First-principles data

Within DFT (r2SCAN), orthorhombic Ag1 K2 Nb1 O4 in Amm2 is found to have a theoretical density of 4.41 g/cc, an energy above the convex hull of competing phases of 27 meV per atom and an atomization energy per atom of 4.86 eV atom⁻¹. Within DFT (r2SCAN), cubic Al1 Ho1 La1 Li1 in F-43m is found to have a theoretical density of 5.36 g/cc, an energy above the convex hull of competing phases of 31 meV per atom and a density of states at the Fermi level of 0.77 per eV per atom. orthorhombic Fe2 Mn1 N3 in Cmc21 was studied in DFT (r2SCAN), where its theoretical density equals 5.25 g/cc, its energy above the convex hull of competing phases equals 74 meV per atom, its atomization energy per atom equals 4.71 eV atom⁻¹ and its density of states at the Fermi level equals 0.35 per eV per atom. tetragonal B2 C1 U2 in I4/mmm was studied in DFT (r2SCAN), where its theoretical density equals 11.96 g/cc, its atomization energy per atom equals 6.19 eV atom⁻¹ and its density of states at the Fermi level equals 1.101 per eV per atom. Within DFT (r2SCAN), Tl2CrTiCl6 in C2 is found to have a theoretical density of 4.63 g/cc, an energy above the convex hull of competing phases of 3 meV per atom and an atomization energy per atom of 3.47 eV atom⁻¹. monoclinic Ba2 Mo1 O6 Sm1 in C2/m was studied in r2SCAN+U, where its theoretical density equals 6.66 g/cc and its energy above the convex hull of competing phases equals -10 meV per atom. Within DFT (r2SCAN), hexagonal B2 S2 Zr3 in P-6m2 is found to have a theoretical density of 5.90 g/cc, an energy above the convex hull of competing phases of 37 meV per atom, an atomization energy per atom of 6.53 eV atom⁻¹ and a density of states at the Fermi level of 0.15 per eV per atom. tetragonal Br1 Ca1 Li1 S1 in P4/nmm was studied in DFT (r2SCAN), where its theoretical density equals 2.97 g/cc. Within r2SCAN+rVV10, tetragonal Nb1 Ta1 Te1 in P4/nmm is found to have a theoretical density of 10.34 g/cc, an energy above the convex hull of competing phases of 5 meV per atom, an atomization energy per atom of 6.21 eV atom⁻¹ and a density of states at the Fermi level of 0.75 per eV per atom. Within DFT (r2SCAN), Al3BC3 in P63/mmc is found to have a theoretical density of 2.67 g/cc, an energy above the convex hull of competing phases of 6 meV per atom and an atomization energy per atom of 5.90 eV atom⁻¹. In the lab, Al3BC3 (phase not stated) shows a density of 2.58 g/cm³ (ceramic). CoFe4Al3O12 in R3 was studied in r2SCAN+U, where its theoretical density equals 4.96 g/cc and its energy above the convex hull of competing phases equals 39 meV per atom. tetragonal Li1 Mn1 Se2 in I-42d was studied in DFT (r2SCAN), where its theoretical density equals 3.83 g/cc, its energy above the convex hull of competing phases equals 117 meV per atom, its atomization energy per atom equals 3.37 eV atom⁻¹ and its density of states at the Fermi level equals 0.37 per eV per atom. KNb3O3 in Pm-3m was studied in DFT (r2SCAN), where its theoretical density equals 6.71 g/cc, its energy above the convex hull of competing phases equals 703 meV per atom, its atomization energy per atom equals 5.38 eV atom⁻¹ and its density of states at the Fermi level equals 0.56 per eV per atom. Cr3FeP4 in P21 was studied in DFT (r2SCAN), where its theoretical density equals 5.34 g/cc, its energy above the convex hull of competing phases equals 54 meV per atom, its atomization energy per atom equals 4.07 eV atom⁻¹ and its density of states at the Fermi level equals 0.16 per eV per atom. Within DFT (r2SCAN), hexagonal O3 Rb1 Ru1 in P-6m2 (spin polarisation off) is found to have a theoretical density of 4.82 g/cc and an atomization energy per atom of 4.46 eV atom⁻¹. GdNiSi2 in Cmcm was studied in DFT (r2SCAN), where its theoretical density equals 6.90 g/cc, its energy above the convex hull of competing phases equals -33 meV per atom, its atomization energy per atom equals 5.35 eV atom⁻¹ and its density of states at the Fermi level equals 0.35 per eV per atom.